Simulation summary

Mg2Si (dimagnesium silicide) [P4/nmm] was studied in r2SCAN, where its reflectivity at 450 nm equals 59 %, its reflectivity at 550 nm equals 58 %, its reflectivity at 633 nm equals 52 % and its reflectivity at 650 nm equals 51 %.

MgZn2Te3 [Cc] was studied in r²SCAN+rVV10 and r²SCAN, where its position of the strongest Raman peak equals 75 cm^-1, its percent area of the most intense Raman band equals 19, its scattering efficiency of the strongest Raman-active phonon equals 36 ×10⁻⁹ per cm per sr, its sum of the scattering efficiencies of all Raman lines equals 190 ×10⁻⁹ per cm per sr and its average high-frequency dielectric constant ε∞ equals 6.72.